Formula & Symmetry & Method & Remark & Result \\
\hline
zinc manganese oxide (Zn$_{3}$MnO$_{4}$) & No. 31 & r2SCAN+U & - & magnetization 0.60 T \\
Y3ScRu8 & R3m & r2SCAN & - & magnetization 0.080 T; spin polarisation P(E$_{F}$) -38 % \\
Cs4RbPu3O12 & I4/mmm & r2SCAN+U & - & magnetization 0.095 T \\
barium plutonium oxide (BaPu$_{2}$O$_{4}$) & No. 227 & r2SCAN+U & - & magnetization 0.86 T \\
La-Sc-Mg compound LaSc$_{2}$Mg & No. 99 & r2SCAN & - & magnetization 0.16 T; spin polarisation P(E$_{F}$) -10 % \\
CuAuO2 & P63/mmc & r2SCAN & - & magnetization 0.42 T; spin polarisation P(E$_{F}$) 6 % \\
VCr3As4 & P2/m & r2SCAN & - & magnetization 0.048 T; spin polarisation P(E$_{F}$) -65 % \\
Ca-Pd-Ga compound Ca$_{2}$PdGa & No. 11 & r2SCAN & - & magnetization 0.035 T; spin polarisation P(E$_{F}$) -19 % \\
Sc-Ni-Bi compound ScNi$_{4}$Bi & No. 216 & r2SCAN & - & magnetization 0.14 T; spin polarisation P(E$_{F}$) 19 % \\
ordered CrTeBr$_{0.5}$Cl$_{0.5}$ & No. 25 & r2SCAN+rVV10 & - & magnetization 0.47 T; spin polarisation P(E$_{F}$) 67 % \\
Hg2PuF4 & C2/m & r2SCAN+U & - & magnetization 0.32 T; spin polarisation P(E$_{F}$) 91 % \\
cesium scandium protactinium selenide (Cs$_{2}$Sc$_{2}$PaSe$_{6}$) & No. 12 & r2SCAN+rVV10 & - & magnetization 0.033 T \\
actinium plutonium oxide (Ac$_{2}$Pu$_{2}$O$_{7}$) & No. 227 & r2SCAN & - & magnetization 0.26 T \\
Mo2Pt9Zn & P4/mmm & r2SCAN & - & magnetization 0.17 T; spin polarisation P(E$_{F}$) 63 % \\
Ba$_{5}$ClCo$_{5}$O$_{13}$ & No. 12 & r2SCAN+U & - & magnetization 0.034 T \\
CrNbSSe$_{4}$ & No. 11 & r2SCAN+rVV10 & - & magnetization 0.23 T; spin polarisation P(E$_{F}$) 29 % \\
Mn5Co8Ga3 & R-3m & r2SCAN & - & magnetization 0.26 T; spin polarisation P(E$_{F}$) 15 % \\
Mn3Zn & P4/mmm & r2SCAN & - & magnetization 0.76 T; spin polarisation P(E$_{F}$) -2 % \\
Sr-La-Co compound SrLa$_{2}$Co & No. 160 & r2SCAN & - & magnetization 0.027 T; spin polarisation P(E$_{F}$) 18 % \\
lithium neptunium vanadium selenide (Li$_{4}$Np$_{3}$VSe$_{8}$) & No. 166 & r2SCAN & - & magnetization 0.44 T; spin polarisation P(E$_{F}$) 100 % \\
Sc-Mn-Pt compound ScMn$_{2}$Pt$_{9}$ & No. 123 & r2SCAN & - & magnetization 0.58 T; spin polarisation P(E$_{F}$) 19 % \\
Na2Mn(AsO4)(CO3) & P21/m & r2SCAN+U & - & magnetization 0.29 T \\
RbAg7Br12 & Im-3 & r2SCAN+rVV10 & - & magnetization 0.025 T; spin polarisation P(E$_{F}$) 0.0 % \\
rubidium niobium oxide (Rb$_{4}$NbO$_{4}$) & No. 82 & r2SCAN+rVV10 & - & magnetization 0.031 T; spin polarisation P(E$_{F}$) 49 % \\
cesium cerium yttrium sulfide (Cs$_{4}$CeY$_{3}$S$_{8}$) & No. 166 & r2SCAN+rVV10 & - & magnetization 0.025 T \\
V-Cr-Co compound VCrCo$_{6}$ & No. 187 & r2SCAN & - & magnetization 0.46 T; spin polarisation P(E$_{F}$) -64 % \\
Eu$_{3}$Lu$_{2}$O$_{14}$Sb$_{3}$ & No. 166 & r2SCAN & - & magnetization 0.78 T; spin polarisation P(E$_{F}$) 97 % \\
iron rhodium zinc silicide (FeRh$_{4}$Zn$_{2}$Si) & No. 123 & r2SCAN & - & magnetization 0.51 T; spin polarisation P(E$_{F}$) -7 % \\
calcium protactinium tungsten oxide (CaPaWO$_{6}$) & No. 163 & r2SCAN & - & magnetization 0.091 T \\
Ho-Co-Sn compound HoCoSn & No. 62 & r2SCAN & 4f moments left out & magnetization 0.00 T; absolute spin polarisation at the Fermi level 0.00 %; energy change from FM to the most stable non-FM ordering -62 meV per magnetic atom \\
Hf-Nb-Ru compound HfNbRu$_{2}$ & No. 51 & r2SCAN & - & magnetization 0.059 T; spin polarisation P(E$_{F}$) 46 % \\
sodium manganese vanadium telluride (Na$_{2}$Mn$_{2}$VTe$_{6}$) & No. 12 & r2SCAN+rVV10 & - & magnetization 0.35 T; spin polarisation P(E$_{F}$) 88 % \\